formula  symmetry  case  theory  result
Hf₃Zn₂In  P4/mmm  -  r2SCAN+SOC  near-Fermi-level density of states (DOS, window half-width ≈ 0.2 eV) 0.731 states/eV per atom
rutile tantalum(IV) oxide  P4₂/mnm  +2.25% axial strain in the [100] direction  PBEsol  near-Fermi-level density of states (DOS, window half-width ≈ 0.2 eV) 0.394 states/eV per atom; E_strain 2.797 meV atom⁻¹; axial stress under uniaxial loading (tensile positive) 3.673 GPa
Ca2ScPd3  P4/mmm  (110) surface, 9.5 Å film  PBEsol  near-Fermi-level density of states (DOS, window half-width ≈ 0.2 eV) 0.449 states/eV per atom
SrMgLiSi2  P42/mmc  on the lattice of SrMgZnSi2  PBEsol  near-Fermi-level density of states (DOS, window half-width ≈ 0.2 eV) 0.252 states/eV per atom; VRH shear modulus G 41.33 GPa; Hill-averaged Young's modulus 100.6 GPa; elastic constant C11 98.72 GPa; elastic constant C12 34.47 GPa; elastic constant C13 40.53 GPa